{"formula": "AmReH9", "sg": "P63/mmc", "xc": "DFT (r2SCAN)", "opposite-spin valence band edge below the VBM [eV]": 3.26, "spin splitting between the conduction band edges [eV]": 0.46}
{"formula": "NpBrClF", "sg": "R3m", "xc": "r2SCAN+rVV10", "opposite-spin valence band edge below the VBM [eV]": 2.12, "spin splitting between the conduction band edges [eV]": 0.79}
{"formula": "Cs2RbCeCl6", "sg": "Fm-3m", "xc": "r2SCAN+U", "opposite-spin valence band edge below the VBM [eV]": 2.47, "spin splitting between the conduction band edges [eV]": 0.83}
{"formula": "V4O5F7", "sg": "P1", "xc": "r2SCAN+U", "opposite-spin valence band edge below the VBM [eV]": 0.11, "spin splitting between the conduction band edges [eV]": 0.32}
{"formula": "K2CmF6", "sg": "Immm", "xc": "DFT (r2SCAN)", "opposite-spin valence band edge below the VBM [eV]": 0.87, "spin splitting between the conduction band edges [eV]": 2.90}
{"formula": "Bi2ZnCrO6", "sg": "P1", "xc": "r2SCAN+U", "opposite-spin valence band edge below the VBM [eV]": 0.60, "spin splitting between the conduction band edges [eV]": 1.61}
{"formula": "Cs2AgF8", "sg": "C2/m", "xc": "DFT (r2SCAN)", "opposite-spin valence band edge below the VBM [eV]": 0.53, "spin splitting between the conduction band edges [eV]": 0.08}
{"formula": "K2EuO3", "sg": "C2/c", "xc": "DFT (r2SCAN)", "opposite-spin valence band edge below the VBM [eV]": 0.81, "spin splitting between the conduction band edges [eV]": 4.28}
{"formula": "Ba2NpS4", "sg": "Pbam", "xc": "r2SCAN+rVV10", "opposite-spin valence band edge below the VBM [eV]": 0.75, "spin splitting between the conduction band edges [eV]": 0.93}
{"formula": "Ca4ZnFe3Si8O24", "sg": "P2", "xc": "r2SCAN+U", "opposite-spin valence band edge below the VBM [eV]": 0.11, "spin splitting between the conduction band edges [eV]": 0.05}
{"formula": "CsCdNpTe3", "sg": "Cmcm", "xc": "r2SCAN+rVV10", "opposite-spin valence band edge below the VBM [eV]": 0.92, "spin splitting between the conduction band edges [eV]": 0.32}
{"formula": "NaNpW2O8", "sg": "I-4", "xc": "r2SCAN+U", "opposite-spin valence band edge below the VBM [eV]": 2.84, "spin splitting between the conduction band edges [eV]": 0.19}
{"formula": "CdPaCl6", "sg": "R-3", "xc": "r2SCAN+rVV10", "opposite-spin valence band edge below the VBM [eV]": 2.89, "spin splitting between the conduction band edges [eV]": 0.25}
{"formula": "C26H24CoN10O4S4", "sg": "P-1", "xc": "r2SCAN+rVV10", "opposite-spin valence band edge below the VBM [eV]": 0.43, "spin splitting between the conduction band edges [eV]": 0.00}
{"formula": "C14H18Cl4MoN2", "sg": "C2/m", "xc": "r2SCAN+rVV10", "opposite-spin valence band edge below the VBM [eV]": 1.32, "spin splitting between the conduction band edges [eV]": 0.82}
{"formula": "BiV5O10", "sg": "C2/m", "xc": "r2SCAN+U", "opposite-spin valence band edge below the VBM [eV]": 0.22, "spin splitting between the conduction band edges [eV]": 1.03}
{"formula": "2H-caesium nickel fluoride", "xc": "r2SCAN+U", "opposite-spin valence band edge below the VBM [eV]": 0.12, "spin splitting between the conduction band edges [eV]": 0.70}
{"formula": "EuAl2Se4", "sg": "Cccm", "xc": "r2SCAN+rVV10", "opposite-spin valence band edge below the VBM [eV]": 2.25, "spin splitting between the conduction band edges [eV]": 0.26}
{"formula": "BaPuF6", "sg": "R-3m", "xc": "r2SCAN+U", "opposite-spin valence band edge below the VBM [eV]": 2.05, "spin splitting between the conduction band edges [eV]": 0.98}
{"formula": "Li2WF6", "sg": "P42/mnm", "xc": "r2SCAN+U", "opposite-spin valence band edge below the VBM [eV]": 3.57, "spin splitting between the conduction band edges [eV]": 0.98}
{"formula": "SrCuMgF6", "sg": "C2/c", "xc": "r2SCAN+U", "opposite-spin valence band edge below the VBM [eV]": 0.54, "spin splitting between the conduction band edges [eV]": 2.75}
{"formula": "K4MnF6", "sg": "R-3c", "xc": "r2SCAN+U", "opposite-spin valence band edge below the VBM [eV]": 2.97, "spin splitting between the conduction band edges [eV]": 0.22}
{"formula": "Hg3UTe2Cl6", "sg": "P21/c", "xc": "r2SCAN+rVV10", "opposite-spin valence band edge below the VBM [eV]": 1.44, "spin splitting between the conduction band edges [eV]": 0.67}
{"formula": "Co5FeS8", "sg": "F-43m", "xc": "DFT (r2SCAN)", "opposite-spin valence band edge below the VBM [eV]": 0.44, "spin splitting between the conduction band edges [eV]": 0.03}
{"formula": "InPu2Br6", "sg": "P-31m", "xc": "r2SCAN+U", "opposite-spin valence band edge below the VBM [eV]": 2.18, "spin splitting between the conduction band edges [eV]": 1.48}
{"formula": "RbKRuF6", "sg": "P312", "xc": "DFT (r2SCAN)", "opposite-spin valence band edge below the VBM [eV]": 0.72, "spin splitting between the conduction band edges [eV]": 1.84}
{"formula": "C14H26MnO20S2", "sg": "P-1", "xc": "r2SCAN+U+rVV10", "opposite-spin valence band edge below the VBM [eV]": 0.32, "spin splitting between the conduction band edges [eV]": 0.00}
{"formula": "Cs2LiPa2Se6", "sg": "C2/m", "xc": "r2SCAN+rVV10", "opposite-spin valence band edge below the VBM [eV]": 1.68, "spin splitting between the conduction band edges [eV]": 0.26}
{"formula": "Mn5TiO12", "sg": "C2/m", "xc": "r2SCAN+U+rVV10", "opposite-spin valence band edge below the VBM [eV]": 0.13, "spin splitting between the conduction band edges [eV]": 0.68}
{"formula": "C16H22Ce2O14P4", "sg": "P-1", "xc": "r2SCAN+rVV10", "opposite-spin valence band edge below the VBM [eV]": 2.38, "spin splitting between the conduction band edges [eV]": 0.40}
{"formula": "Ca3Y9Al18CrSiO48", "sg": "P1", "xc": "r2SCAN+U", "opposite-spin valence band edge below the VBM [eV]": 0.01, "spin splitting between the conduction band edges [eV]": 1.14}
{"formula": "Sr3EuN2I2", "sg": "P3m1", "xc": "r2SCAN+rVV10", "opposite-spin valence band edge below the VBM [eV]": 1.73, "spin splitting between the conduction band edges [eV]": 0.32}